r²SCAN gives ScGe (Cmcm) an electrical resistivity along the a axis at 300 K of 63 micro-ohm cm, an electrical resistivity along the b axis at 300 K of 33 micro-ohm cm and a resistivity ρ_c at T = 300 K of 11 micro-ohm cm.
r²SCAN predicts that CaAg₂Ge₂ (I4/mmm) has an electrical resistivity along the a axis at 300 K of 14 micro-ohm cm and a resistivity ρ_c at T = 300 K of 8.5 micro-ohm cm.
r²SCAN predicts that Nb5AlP2 (I4/mcm) has an electrical resistivity along the a axis at 300 K of 37 micro-ohm cm and a resistivity ρ_c at T = 300 K of 29 micro-ohm cm.
r²SCAN predicts that NbH (Cccm) has an electrical resistivity along the a axis at 300 K of 10 micro-ohm cm, an electrical resistivity along the b axis at 300 K of 8.7 micro-ohm cm and a resistivity ρ_c at T = 300 K of 8.9 micro-ohm cm.